Simulation summary

When TmPS (Pnma) is calculated with HSE06 (remark: 4f levels left out), the calculated least direct gap is 0.56 eV.

We ran HSE06 on Cs2UNb3O12 (R-3m) and found that its calculated least direct gap is 0.39 eV.

When Na2BaSiO4 (I-42m) is calculated with HSE06, the calculated least direct gap is 5.86 eV and the calculated band gap with spin-orbit coupling is 5.75 eV.

We ran HSE06 on C5H14AsF3O2P2 (P-1) and found that its calculated least direct gap is 6.66 eV and its calculated band gap with spin-orbit coupling is 6.62 eV.

We ran HSE06 on Li3TlGa2O6 (Pmc21) and found that its calculated least direct gap is 2.31 eV and its calculated band gap with spin-orbit coupling is 2.32 eV.

When NaIrCdH6 (F-43m) is calculated with r2SCAN, the calculated least direct gap is 4.20 eV and the calculated band gap with spin-orbit coupling is 3.91 eV.

We ran CAM-B3LYP on skutterudite CoAs3 (Im-3) (on the r2SCAN structure) and found that its calculated least direct gap is 2.85 eV. As measured, it has a band gap of 0.18 eV (skutterudite, polycrystal, hot-pressed, resistivity).

We ran HSE06 on K2SrOsO5 (Immm) and found that its calculated least direct gap is 1.37 eV.

When monoclinic Ga2S3 (Cc) is calculated with B3LYP, the calculated least direct gap is 2.95 eV. Experimentally, it has a band gap of 3.2 eV.

We ran HSE06 on chalcopyrite ZnSnSb2 and found that its calculated least direct gap is 0.58 eV, its calculated band gap with spin-orbit coupling is 0.32 eV and its calculated least direct gap with spin-orbit coupling is 0.32 eV. Experimentally, it has a band gap of 0.4 eV (chalcopyrite).

When Ce3ScO4Br4 (Amm2) is calculated with HSE06, the calculated least direct gap is 3.41 eV.

We ran HSE06 on RbCrV2O7 (P2/c) and found that its calculated least direct gap is 3.29 eV.